DFT results

formula & symmetry & functional & net magnetic moment [μB per atom] \\
\hline
YTi$_{2}$Al$_{4}$ & I4/mmm & r2SCAN meta-GGA & 0.00 \\